formula; space group; theory; result
Ca2TiPt4Ge3; P-4m2; r²SCAN; "elastic constant C11 166 GPa; elastic constant C12 86.1 GPa; elastic constant C13 118 GPa; elastic constant C33 210 GPa; elastic constant C44 46.5 GPa; elastic constant C66 35.5 GPa"
GaY3Zn2; P-3m1; r²SCAN; "elastic constant C11 133 GPa; elastic constant C12 40.7 GPa; elastic constant C13 30.4 GPa; elastic constant C33 138 GPa; elastic constant C44 35.6 GPa; elastic constant C14 12.9 GPa"